Measured properties

LaIrSi3 (normal state) | lab-measured | Sommerfeld coefficient 4.6 mJ/(mol K²)
Sc0.759In0.241 (P63/mmc, D0_19, at 9.98 T, spin fluctuations quenched) | lab-measured | Sommerfeld coefficient 10.8 mJ/(mol K²)
Sr2IrO4 (fit of C(T) over 10-50 K) | lab-measured | Sommerfeld coefficient 7 mJ/(mol K²)
YB6 (approximate value) | lab-measured | Sommerfeld coefficient 2.94 mJ/(mol K²)